Computed values

Li2Ca4ZnCd (R-3m); PBE+D3; unit cell volume (hexagonal axes): 649.6 Å³; number of formula units Z: 3
monoclinic Se5 Sn1 Te1 W2 (Cm); optPBE-vdW; unit cell volume (Z = 2): 453.9 Å³; volume per atom: 25.22 Å³
monoclinic Ge2 Pt2 Sn1 (C2/m); r²SCAN; unit cell volume (Z = 2): 189.7 Å³
K2TiH5 (P4/mmm); r²SCAN; unit cell volume (Z = 1): 140.5 Å³
triclinic Al1 Mo8 Ni1 Ti2 (P-1); GGA-PBEsol; unit cell volume (12 atoms): 179.0 Å³
cubic ZrO<sub>2</sub> (Fm-3m); GGA-PBEsol; unit cell volume (12 atoms): 130.1 Å³
orthorhombic As1 O4 P1 (Cmcm); MACE-MPA-0 (machine-learned potential) (remark: doubtful: it relaxed to a cell whose proportions differ from the given one's by over 8%); unit cell volume (24 atoms): 395.3 Å³; volume per atom: 16.47 Å³
rhombohedral Ge1 Mo6 Nb6 Pb2 Si1 (R3); HSE12; unit cell volume (hexagonal axes, 48 atoms): 796.7 Å³